Computed values

At the r2SCAN+rVV10 level, GaLiK2Sb2 [Ibam] shows a volume of 30 Å³ per atom.

According to r2SCAN+U, PuCaLi2Cl8 [P-1] has a volume of 27 Å³ per atom.